DFT results

compound & space group & method & energy above the convex hull [meV atom⁻¹] & cohesive energy per atom [eV atom⁻¹] & Fermi-level density of states [per eV per atom] & unrenormalized Sommerfeld coefficient γ_0 [mJ/(mol K²)] & density [g/cc] & energy of formation including the spin-orbit interaction [eV atom⁻¹] \\
\hline
orthorhombic Ta3WRu intermetallic & Cmcm & r2SCAN meta-GGA & 0.0 & 7.93 & 0.28 & 3.25 & 16.58 & -0.307 \\